Calculated properties

## NiSiP2 (I-42d, tetragonal)
r²SCAN results
cell volume: 269.0 Å³
number of formula units Z: 4

## SrNiF6 (R-3m, rhombohedral)
SCAN results
volume of the unit cell (hexagonal axes): 286.6 Å³
number of atoms in the cell: 24